Computed values

Within r²SCAN+rVV10, orthorhombic barium trisulfide (BaS3) in Aea2 is found to have a vibrational entropy at 50 K of 24.0 J/(mol K), a vibrational entropy at 100 K of 58.4 J/(mol K), a vibrational entropy at 200 K of 109.6 J/(mol K), a vibrational entropy at 298 K of 144.4 J/(mol K), a vibrational entropy at 600 K of 210.8 J/(mol K) and a vibrational entropy at 1000 K of 260.8 J/(mol K). Within r²SCAN, tetragonal CaHf(AsO4)2 in I-4m2 is found to have a constant-volume heat capacity at 50 K of 29 J/(mol K), a constant-volume heat capacity at 100 K of 90 J/(mol K), a constant-volume heat capacity at 200 K of 173 J/(mol K), a constant-volume heat capacity at 298 K of 216 J/(mol K), a constant-volume heat capacity at 600 K of 270 J/(mol K) and a constant-volume heat capacity at 1000 K of 288 J/(mol K). Ni-diopside (CaNiSi2O6) was studied in r²SCAN+U, where its constant-volume heat capacity at 50 K equals 15 J/(mol K), its constant-volume heat capacity at 100 K equals 59 J/(mol K), its constant-volume heat capacity at 200 K equals 127 J/(mol K), its constant-volume heat capacity at 298 K equals 167 J/(mol K), its constant-volume heat capacity at 600 K equals 219 J/(mol K) and its constant-volume heat capacity at 1000 K equals 237 J/(mol K). tetragonal HfIrAu intermetallic in I4mm was studied in r²SCAN, where its distance to the convex hull equals 99 meV per atom, its energy of cohesion equals 6.30 eV per atom, its N(EF) equals 0.44 per eV per atom, its Sommerfeld constant without mass enhancement equals 3.09 mJ/(mol K²), its theoretical density equals 17.99 g/cc and its formation enthalpy with spin-orbit coupling equals -0.679 eV per atom. Within PBEsol+DMFT, monoclinic NiRu2Cu2Al5 intermetallic in Cm is found to have a Sommerfeld coefficient γ of 11.40 mJ/(mol K²). amorphous Si50B30P20 oxide was studied in r²SCAN+rVV10 (remark: a learned potential made the glass), where its vibrational entropy at 300 K equals 1.67 k_B per atom and its zero-point vibrational energy equals 112 meV per atom. Within r²SCAN, Ce2Ir5B4 in Fmmm is found to have a distance to the convex hull of 0.0 meV per atom, an energy of cohesion of 7.02 eV per atom, a N(EF) of 0.51 per eV per atom, a Sommerfeld constant without mass enhancement of 13.1 mJ/(mol K²), a theoretical density of 13.71 g/cc and a formation enthalpy with spin-orbit coupling of -0.791 eV per atom. Within PBEsol+DMFT, tetragonal Y4CdPdAg2 intermetallic in P4/mmm (SL with (m, n) = (1, 1)) (remark: doubtful: the k-mesh, or the interpolation on it, may be too coarse) is found to have a Sommerfeld coefficient γ of 10.592 mJ/(mol K²). Within PBEsol+DMFT, tetragonal Fe4IrAl5 intermetallic in P4/mmm ((001) in-plane biaxial strain of +1.6%) is found to have a Sommerfeld coefficient γ of 49.36 mJ/(mol K²). hexagonal Y2TiCu6 intermetallic in P6/mmm was studied in PBEsol+DMFT, where its Sommerfeld coefficient γ equals 18.324 mJ/(mol K²). tetragonal BaNiZn2Ga intermetallic in P4/mmm was studied in r²SCAN, where its distance to the convex hull equals 75 meV per atom, its energy of cohesion equals 2.77 eV per atom, its N(EF) equals 0.53 per eV per atom, its Sommerfeld constant without mass enhancement equals 6.25 mJ/(mol K²) and its theoretical density equals 6.29 g/cc. trigonal Ti3SiCN in P-3m1 was studied in r²SCAN, where its distance to the convex hull equals 51 meV per atom, its energy of cohesion equals 6.41 eV per atom, its N(EF) equals 0.26 per eV per atom, its Sommerfeld constant without mass enhancement equals 3.72 mJ/(mol K²) and its theoretical density equals 4.70 g/cc.